Calculations on AlY3Te6 in R-3, No. 148 with SG4 yield a conventional cell volume (hexagonal axes, 30 atoms) of 914.1 Å³ and a volume per atom of 30.47 Å³.

Calculations on Al2PtRu in Fm-3m, No. 225 with r²SCAN yield a conventional cell volume of 216.8 Å³ and a number of atoms in the cell of 16.